Computed values

| crystal | symmetry | system | theory | remark | result | experimental value |
|---|---|---|---|---|---|---|
| CsH₂I | Pmmn | substitutional tellurium on the iodine site, 1 in every 8 substituted | rSCAN | doubtful: it includes the strain energy of another functional's geometry | substitutional energy 2.53 eV | - |
| Ca₂ScZrBi₄ | P2/m | - | r2SCAN+rVV10 | - | 3d-projected electron count per Sc site in the occupied bands 1.7; centroid of the occupied Sc 3d PDOS (E_F = 0) -1.43 eV; 4d-projected electron count per Zr site in the occupied bands 2.8; centroid of the occupied Zr 4d PDOS (E_F = 0) -1.91 eV; 6s-projected electron count per Bi site in the occupied bands 1.7; centroid of the occupied Bi 6s PDOS (E_F = 0) -10.38 eV | - |
| Hf₂ZrFe₃ | P4/mmm | - | DFT-r2SCAN | - | magnitude of e²qQ/h at the Zr site 0.916 MHz; highest Zr NQR frequency 0.275 MHz | - |
| MgHg₂Se₃ | Imm2 | small hole polaron | r2SCAN+rVV10 | no self-trapped carrier was found | stabilisation energy of the self-trapped state 0.00 eV | - |
| SrZn₂F₆ | C2/m | - | r2SCAN + spin-orbit coupling | - | valence-band spin-splitting energy 0.00 meV; valence-band spin-splitting coefficient α 0.00 eV Å; magnitude of the conduction-band spin splitting 0.00 meV; k-linear conduction-band spin-splitting coefficient 0.00 eV Å | - |
| Ir₃In₃Ge₄ | Im3̄m | - | DFT-r2SCAN | - | mass per unit volume 10.91 g/cc; formation energy ΔE_cp relative to the most competing phases -58 meV atom⁻¹; E_coh per atom 4.72 eV/atom; Fermi-level density of states 0.31 per eV per atom | - |
| PdCu₂Zn | I4̄m2 | - | DFT-r2SCAN | - | 4d-projected electron count per Pd site in the occupied bands 9.5; centroid of the occupied Pd 4d PDOS (E_F = 0) -3.34 eV; 3d-projected electron count per Cu site in the occupied bands 9.8; centroid of the occupied Cu 3d PDOS (E_F = 0) -2.92 eV; 3d-projected electron count per Zn site in the occupied bands 10; centroid of the occupied Zn 3d PDOS (E_F = 0) -7.52 eV | - |
| K₃Ag₃SbAs | R3m | at 6 gigapascals | GW (G0W0@HSE06) | - | computed direct gap E_g,dir 1.434 eV; median of the optical transition energies 3.497 eV | - |
| YMoO4 | C2/c | - | DFT-r2SCAN | - | mass per unit volume 5.660 g/cc; average distance from each atom to its closest neighbor 1.937 angstrom; unit-cell parameter a 6.953 angstrom; lattice parameter b 11.01 angstrom; cell length c 5.057 angstrom; lattice parameter β (conventional cell) 131.0 deg | - |
| Ni₃Pd | I4/mmm | - | MACE-MPA-0 (machine-learned potential) | - | polycrystalline shear modulus in the Voigt-Reuss-Hill approximation 82.99 GPa; isotropic Young's modulus in the Voigt–Reuss–Hill (VRH) scheme 217.8 GPa; elastic modulus C11 262.1 GPa; elastic modulus C12 162.3 GPa; elastic modulus C13 158.6 GPa; elastic modulus C33 259.7 GPa | - |
| Cu(111) [Fm3̄m]/Ba₃As₂O₈(0001) [R3̄m] | - | - | r2SCAN+rVV10 | - | minimum atom–atom distance between film and substrate 2.07 angstrom; interface dipole 1.97 eV | - |
| (100) AuSb₂F₁₂ surface | P1̄ | terminated by F over 2 F, from the bulk band edges | r2SCAN+rVV10 | - | VBM depth below vacuum 9.44 eV | - |
| CaMgAu5 | I-4m2 | - | DFT-r2SCAN | - | formation energy per atom -0.57 eV/atom | - |
| AgGa2AsSe2 | I-4m2 | - | r2SCAN + spin-orbit coupling | The undoped crystal's own electrons and holes change the coefficient by 10 μV/K or more up to 10¹⁹ per cm³ at 600 K and up to 10¹⁹ at 900 K, and the second set's often at heavier doping and lower temperature too. Those values, of which some even have their sign reversed, hang on the gap, and on giving electrons and holes the same relaxation time. r2SCAN usually makes a gap too narrow. HSE06 gives these bands a gap of 0.84 eV | a-axis Seebeck coefficient α_a (undoped, T = 300 K) -461 uV/K; a-axis Seebeck coefficient α_a (undoped, T = 600 K) -234 uV/K; a-axis Seebeck coefficient α_a (undoped, T = 900 K) -153 uV/K; thermopower S (undoped, c direction, 300 K) -412 uV/K; thermopower S (undoped, c direction, 600 K) -216 uV/K; thermopower S (undoped, c direction, 900 K) -167 uV/K | - |
| TiN(100) [Fm3̄m]/CaAgP(101̄0) [P6̄2m] | - | - | r2SCAN+rVV10 | this method failed a lab check: work of separation | ideal work of separation 1.09 J m-2 | - |
| MgS | P6₃mc | T = 600 K | DFT-r2SCAN | - | phonon thermal conductivity along the a axis 14 W m-1 K-1; κ_lat (b axis) 14 W m-1 K-1; κ_lat (c axis) 11 W m-1 K-1 | - |
| Cs₂La₂TeS₃ | P3m1 | - | r2SCAN+rVV10 | - | ab-plane effective electron mass 0.61 m_e; effective mass of electrons along the crystallographic c axis 0.69 m_e | - |
| VRuO₄ | Cmmm | - | DFT-HSE06 | doubtful: a missing or small moment may come from starting with too little spin, or none | computed band gap 0.00 eV | - |
| ZrNi2Rh | P4/mmm | - | DFT-r2SCAN | - | computed band gap 0.00 eV | - |
| Fe₄Ni | Fmmm | - | DFT-r2SCAN | - | shear modulus of elasticity 54.7 GPa; tensile modulus 149 GPa; ν 0.36; mass per unit volume 8.13 g/cc; B 180 GPa; Ranganathan–Ostoja-Starzewski anisotropy index 5.5 | Fe0.8Ni0.2 (alloy, ε (hcp), P63/mmc): bulk modulus 171.8 GPa (high-pressure phase, extrapolated to zero pressure, diamond-anvil XRD) |
| PtAu₂Zn₈ | C2/m | - | DFT-r2SCAN | - | average volume of platinum atoms by Bader partitioning 22.0 Å^3; average volume of gold atoms by Bader partitioning 21.9 Å^3; average volume of zinc atoms by Bader partitioning 13.0 Å^3 | - |
| Ca₂ZnBiN | P4/mmm | - | DFT-r2SCAN | - | calcium electric field gradient (V_zz) -5.06 ×10²¹ V/m²; η of the EFG at Ca 0.20; magnitude of e²qQ/h at the Ca site 5.00 MHz; highest Ca NQR frequency 1.07 MHz; zinc electric field gradient (V_zz) -13.4 ×10²¹ V/m²; η of the EFG at Zn 0.00 | - |
| Fe4CuZn4 | I4/mmm | - | DFT-r2SCAN | - | plasma frequency ω_p 6.06 eV; root-mean-square Fermi velocity 6.42 ×10⁵ m/s; λ × ρ_0 10.6 ×10⁻¹⁶ Ω m²; plasma frequency along the direction where it is lowest 5.89 eV; largest principal plasma frequency 6.39 eV; figure of merit ρλ along the optimal transport axis 7.68 ×10⁻¹⁶ Ω m² | - |
| CaPtSbO₆ | P3̄1c | - | DFT-r2SCAN | - | mean atomic spin moment of platinum including its induced spin density 1 μ_B | - |
| TcOF2 | Pnna | - | DFT-HSE06 | - | computed band gap 2.56 eV | - |
| Sr₂Pt₃AuSn₄ | P4̄m2 | - | DFT-r2SCAN | - | interband part of Im ε(ω) at a photon energy of 0.5 eV 57; interband part of Im ε(ω) at a photon energy of 0.75 eV 47; interband part of Im ε(ω) at a photon energy of 1 eV 32; interband part of Im ε(ω) at a photon energy of 1.25 eV 23; interband part of Im ε(ω) at a photon energy of 1.5 eV 20; interband part of Im ε(ω) at a photon energy of 2 eV 15 | - |
| NbPtAl | P6₃/mmc | - | DFT-r2SCAN | - | Re(ε) at 633 nm -6.3; imaginary relative permittivity (2nk) at 633 nm 25 | - |
| LiNbRhGa | F-43m | - | DFT-PBEsol | - | atomic volume 13.9 Å^3/atom | - |
| Mg₈Pd₂Au | C2/m | - | DFT-r2SCAN | - | hyperbolic spectral bandwidth Δ(ħω) 0.00 eV; average imaginary part of the interband relative permittivity (800–2500 nm) 43 | - |
| Pb₃O₂(OH)Cl | Pmc2₁ | - | r2SCAN+rVV10 | - | band gap pressure coefficient -58.2 meV/GPa; computed dE_g/d ln V 1.88 eV; computed logarithmic volume derivative of the minimum direct bandgap 1.82 eV; B 32.3 GPa | - |
| C₁₁H₁₄ClNO₃S | P1̄ | - | r2SCAN+rVV10 | - | energy separation between the two highest valence bands 0.00 eV | - |
| CuTa₂Sb₃ | P4̄m2 | fixed CuZr₂Sb₃ cell | DFT-r2SCAN | - | D(E) averaged from about 0.2 eV below to about 0.2 eV above E_F 0.585 states/eV per atom | - |